{"formula": "half-Heusler TiCoAs", "sg": "F-43m", "xc": "PET-OMat-S+D3(BJ) (machine-learned potential)", "unit-cell volume [Å³]": 170.0, "number of formula units Z": 4}
{"formula": "InGa2AlO6", "sg": "R3", "xc": "SevenNet-0 (machine-learned potential)", "unit-cell volume (hexagonal axes, 30 atoms) [Å³]": 312.1}
{"formula": "VMnPd6", "sg": "P4/mmm", "xc": "HSE06 hybrid DFT", "remark": "doubtful", "unit-cell volume (Z = 1) [Å³]": 119.7}
{"formula": "VS2H", "sg": "R3m", "xc": "HSE06+D3(BJ)", "unit-cell volume (hexagonal axes, 12 atoms) [Å³]": 145.4, "volume per atom [Å³]": 12.12}
{"formula": "KIrTe2", "sg": "R-3m", "xc": "DFT (PBEsol)", "unit-cell volume (hexagonal axes, Z = 3) [Å³]": 328.4}
{"formula": "Sc3Ni2Ag3", "sg": "P-62m", "xc": "SevenNet-l3i5 (machine-learned potential)", "unit-cell volume (8 atoms) [Å³]": 141.4, "volume per atom [Å³]": 17.68}
{"formula": "Mg3CdO2S2", "sg": "C2", "xc": "r2SCAN+rVV10", "unit-cell volume [Å³]": 273.7, "number of atoms in the cell": 16, "volume per atom [Å³]": 17.10}
{"formula": "Y7FeI12", "sg": "R-3", "xc": "r2SCAN+rVV10", "unit-cell volume (hexagonal axes) [Å³]": 2183, "number of formula units Z": 3}